Calculations on CsLiCd3O4 (Cm) with PBEsol yield a lowest optical phonon at the zone centre (negative if imaginary) of 55.21 cm⁻¹.

Experiment gives KNbO3 (Amm2) an electronic permittivity of 4.69 and a refractive index of 2.3. Experiment gives KNbO3 (orthorhombic, Amm2) a size of the birefringence of 0.1789 (single crystal, at 532 nm). Calculations on potassium niobate (KNbO₃) (#148) with PBEsol yield a lowest optical phonon at the zone centre (negative if imaginary) of 114.1 cm⁻¹, a mean electronic relative permittivity of 3.853, a long-wavelength refractive index (mean over directions) of 1.963 and a birefringence (extraordinary less ordinary index) of -0.353.

Calculations on CdSnO3 (C2/m) with rVV10 yield a lowest optical phonon at the zone centre (negative if imaginary) of 67.29 cm⁻¹.

Calculations on Pt₂TiS₂Se₄ (#12) (using the HfPt₂S₂Se₄ cell parameters) with rVV10 yield a lowest optical phonon at the zone centre (negative if imaginary) of -140.3 cm⁻¹.

With LDA, we obtain for cubic scandium nitride (uniaxially strained by +4.5% along [111]) a lowest optical phonon at the zone centre (negative if imaginary) of 279.2 cm⁻¹.

Calculations on Hf₄Ir₃Au intermetallic (#6) with SevenNet-l3i5 (machine-learned potential) yield a lowest optical phonon at the zone centre (negative if imaginary) of 40.26 cm⁻¹.

With vdW-DF2, we obtain for B20 nickel monosilicide (uniaxially strained by +2.4% along [001]) a lowest optical phonon at the zone centre (negative if imaginary) of 64.86 cm⁻¹.

With r2SCAN+rVV10, we obtain for Ga₂Cu₂S₃Se (#8) a lowest optical phonon at the zone centre (negative if imaginary) of -35.86 cm⁻¹.